Q: What does r2SCAN give for monoclinic CuSnF$_{5}$ (C2/c, no. 15) (remark: may be too low, without LO-TO splitting)?
A: The phonon cutoff frequency is 584 1/cm.

Q: What does r2SCAN+rVV10 give for tetragonal LaGaBi$_{2}$ (P4/mmm, no. 123)?
A: The mean Bader charge on lanthanum atoms is 1.41 e, the mean Bader charge on gallium atoms is -0.25 e and the mean Bader charge on bismuth atoms is -0.58 e.

Task: estimate the GW (G₀W₀@r2SCAN) result for Ge6Se5Te (C2/m) (+1.5% uniaxial strain along [100]) (remark: doubtful: the gap is so narrow that the bands may be crossed or inverted).
Answer: computed band-gap energy 0.08 eV

Task: estimate the HSE06 result for tetragonal Ti$_{3}$Zn$_{2}$Al (P4/mmm, no. 123).
Answer: frequency of the lowest Γ-point optical mode (negative values denote imaginary frequencies) 113.0 1/cm

Task: estimate the r2SCAN result for orthorhombic ordered Cd$_{0.5}$Zn$_{0.5}$S (Pna2$_{1}$, no. 33) (calculated at 300 K).
Answer: median mean free path Λ of thermal energy carriers 220 nm, κ-weighted median phonon speed 2.1 km s⁻¹ and median τ$_{ph}$ (heat carriers) 88 ps

Q: What does r2SCAN shifted to the HSE06 gap give for rhombohedral SrCa$_{2}$V$_{2}$O$_{8}$ (R$\bar{3}$, no. 148)?
A: The RI (long-wavelength limit) is 1.98, the ε$_{∞}$ is 3.91, the index of refraction at 589 nm is 2.02, the zero-frequency electronic birefringence Δn(0) is 0.029, the Δn at 589 nm is 0.032 and the V$_{d}$ is 31.

Q: What does HSE03+SOC give for tetragonal La$_{3}$ZnIn$_{2}$ (P4/mmm, no. 123)?
A: The DOS within ~0.2 eV of E$_{F}$ is 0.659 states/eV per atom.

Task: estimate the r2SCAN with HSE06 band edges result for a Se-on-Zn antisite in monoclinic MgZn$_{2}$Se$_{3}$ (Cc, no. 9) (lattice site 4a (0.0 0.42 0.0), growth environment most favourable for its incorporation).
Answer: defect formation energy at the valence band maximum (q = +2) 0.77 eV, defect formation energy at the valence band maximum (q = +1) 1.09 eV, defect formation energy at the valence band maximum (q = 0) 1.79 eV, defect formation energy at the valence band maximum (q = -1) 3.69 eV and defect formation energy at the valence band maximum (q = -2) 5.68 eV

Task: estimate the r2SCAN+rVV10 result for tetragonal CdIn$_{2}$GeAs$_{4}$ (I$\bar{4}$2m, no. 121).
Answer: conduction-band density-of-states effective mass 0.019 m_0, N$_{C}$ (300 K) 6.7e+16 per cm³, energy separation to the next conduction band 1.39 eV, m$_{h}$* 0.32 m_0, hole DOS mass m$_{dh}$ 0.47 m_0 and valence band effective density of states N$_{v}$ at room temperature 8e+18 per cm³

Q: What does r2SCAN give for the (011) facet of orthorhombic Hf$_{3}$BN$_{2}$ (Immm, no. 71) (terminated by a half-occupied layer of Hf, with N, Hf and B beneath)?
A: The surface energy γ is 2.67 J m⁻².

Q: What does MS2 give for cubic MnAg$_{2}$Sn (Fm$\bar{3}$m, no. 225)?
A: The net spin moment is 1.07 μB per atom.

Task: estimate the r2SCAN + spin-orbit coupling result for holes in tetragonal CdSiSb$_{2}$ (I$\bar{4}$2d, no. 122) (remark: The undoped crystal's own electrons and holes change the coefficient by 10 μV/K or more up to 10¹⁹ per cm³ at 900 K, and the second set's often at heavier doping and lower temperature too. Those values hang on the gap, and on giving electrons and holes the same relaxation time. r2SCAN usually makes a gap too narrow. HSE06 gives these bands a gap of 0.84 eV).
Answer: maximum power factor per unit relaxation time (PF/τ) at room temperature 4.6 ×10¹⁰ W/(m K² s), maximum power factor per unit relaxation time (PF/τ) at 600 K 17 ×10¹⁰ W/(m K² s) and maximum power factor per unit relaxation time (PF/τ) at 900 K 34 ×10¹⁰ W/(m K² s)

Task: estimate the r2SCAN+rVV10 shifted to the HSE06 gap result for orthorhombic CsHgAuS$_{2}$ (Cmme, no. 67).
Answer: computed absorption onset relative to the band gap 0.22 eV, direct absorption edge (α = 10 μm⁻¹) 3.15 eV, α$_{direct}$ at λ = 589 nm 0.00 per μm and limiting efficiency of a 0.5-micrometre-thick solar cell based on the direct absorption spectrum 8.4 %

Q: What does HSE06 give for tetragonal CrPd$_{2}$Ag (P4/mmm, no. 123) (under 4 GPa pressure)?
A: The computed band-gap energy is 0.00 eV.

Q: What does LDA give for the (011) facet of orthorhombic Ir$_{2}$Si (Pnma, no. 62)?
A: The surface energy γ is 2.60 J m⁻².

Task: estimate the r2SCAN with HSE06 band edges result for O on As's site in Ba3(BO3)As (P63/mmc).
Answer: (+/0) defect level above the top of the valence band 1.27 eV, (+/0) defect level below the bottom of the conduction band 1.03 eV, (0/−) defect level above the top of the valence band 2.00 eV and (0/−) defect level below the bottom of the conduction band 0.30 eV

Q: What does r2SCAN give for hcp Al?
A: The electron–phonon coupling constant λ is 0.44, the percentage of the electron-phonon coupling constant λ from the three lowest branches is 43 %, the superconducting T$_{c}$ is 0.79 K, the anisotropic superconducting transition temperature is 0.83 K, the Tc (McMillan) is 0.95 K and the critical temperature T$_{c}$ estimated with the Allen–Dynes equation is 0.96 K.
As measured, Al (fcc, Fm-3m) has a superconducting temperature of 1.19 K. As measured, Al (phase not stated) has an electron–phonon coupling constant of 0.42 (deduced from experiment).

Q: What does HSE06 give for trigonal Hg$_{3}$HfSe$_{2}$F$_{6}$ (P$\bar{3}$m1, no. 164)?
A: The computed minimum direct band gap is 4.83 eV, the computed E$_{gap}$ with SO coupling is 4.46 eV and the computed E$_{g}$^dir (with SOC) is 4.85 eV.

Task: estimate the r2SCAN result for monoclinic Li$_{2}$Rh$_{2}$GeO$_{6}$ (C2/m, no. 12).
Answer: electron effective mass at 8° from the a axis 1.6 m_0, effective electron mass in the b direction 2.5 m_0 and electron m* at 8° relative to the a–b plane normal 4.3 m_0

Task: estimate the HSE06 result for rhombohedral Li$_{2}$SnF$_{6}$ (R3, no. 146) (lattice fixed to that of Li$_{2}$PbF$_{6}$).
Answer: computed band-gap energy 7.83 eV

Q: What does r2SCAN + spin-orbit coupling give for holes in Zn2GeSiN4 (I-42m)?
A: The S at carrier concentration 1e+18 cm⁻³ and T = 600 K is 753 μV/K, the S at carrier concentration 1e+19 cm⁻³ and T = 600 K is 555 μV/K, the S at carrier concentration 1e+20 cm⁻³ and T = 600 K is 358 μV/K and the S at carrier concentration 1e+21 cm⁻³ and T = 600 K is 176 μV/K.

Q: What does HSE06 give for pyrochlore La$_{2}$Sn$_{2}$O$_{7}$?
A: The computed band-gap energy is 4.48 eV.
Experiment gives it a band gap of 4.3 eV (pyrochlore).

Q: What does r2SCAN+rVV10 give for dilute-limit P incorporation in orthorhombic HfTe$_{5}$ (Cmcm, no. 63) (remark: it replaces Te)?
A: The solution energy at the solubility limit is 0.66 eV and the volume change of the host lattice is -13.5 Å³ per solute atom.

Task: estimate the HSE06 + spin-orbit coupling result for holes in orthorhombic Sc$_{2}$S$_{3}$ (Fddd, no. 70).
Answer: S at carrier concentration 1e+18 cm⁻³ and T = 900 K 675 μV/K, S at carrier concentration 1e+19 cm⁻³ and T = 900 K 477 μV/K, S at carrier concentration 1e+20 cm⁻³ and T = 900 K 284 μV/K and S at carrier concentration 1e+21 cm⁻³ and T = 900 K 116 μV/K